AsCd2Cl2 [P21/c, No. 14] / r²SCAN+rVV10 / bandgap pressure coefficient α_P 18.4 meV/GPa / computed slope of E_g versus the natural logarithm of volume -0.72 eV / hydrostatic bulk modulus 39.1 GPa
ordered Mg2Sn0.5Ge0.5 [R-3m, No. 166] / r²SCAN / bandgap pressure coefficient α_P -15.7 meV/GPa / computed slope of E_g versus the natural logarithm of volume 0.79 eV / computed rate of change of the minimum vertical gap with the natural logarithm of volume -4.11 eV / hydrostatic bulk modulus 50.4 GPa
Ba6S2Se3Te [C2/m, No. 12] / r²SCAN+rVV10 / bandgap pressure coefficient α_P -57.7 meV/GPa / computed slope of E_g versus the natural logarithm of volume 2.33 eV / computed rate of change of the minimum vertical gap with the natural logarithm of volume 2.35 eV / hydrostatic bulk modulus 40.3 GPa
C22H20N2O8 [P-1, No. 2] / r²SCAN+rVV10 / bandgap pressure coefficient α_P -70.1 meV/GPa / computed slope of E_g versus the natural logarithm of volume 1.08 eV / computed rate of change of the minimum vertical gap with the natural logarithm of volume 1.10 eV / hydrostatic bulk modulus 15.4 GPa
Ba2O3Zn [C2/c, No. 15] / r²SCAN / bandgap pressure coefficient α_P 100 meV/GPa / computed slope of E_g versus the natural logarithm of volume -5.46 eV / computed rate of change of the minimum vertical gap with the natural logarithm of volume -4.97 eV / hydrostatic bulk modulus 54.5 GPa
O4SrW [P4/nbm, No. 125] / r²SCAN / bandgap pressure coefficient α_P -19.2 meV/GPa / computed slope of E_g versus the natural logarithm of volume 1.32 eV / computed rate of change of the minimum vertical gap with the natural logarithm of volume 1.32 eV / hydrostatic bulk modulus 68.6 GPa; vs experiment: O4SrW (I41/a): bulk modulus = 64 GPa; O4SrW (scheelite, I41/a): pressure slope of the gap = 3.7 meV/GPa (direct gap)
NaZr2(AsO4)3 [R-3c] / r²SCAN / bandgap pressure coefficient α_P 4.9 meV/GPa / computed slope of E_g versus the natural logarithm of volume -0.39 eV / computed rate of change of the minimum vertical gap with the natural logarithm of volume -0.39 eV / hydrostatic bulk modulus 78.9 GPa
BaSrAl4O8 [P-31m] / r²SCAN / bandgap pressure coefficient α_P 56.7 meV/GPa / computed slope of E_g versus the natural logarithm of volume -5.83 eV / computed rate of change of the minimum vertical gap with the natural logarithm of volume -5.83 eV / hydrostatic bulk modulus 103 GPa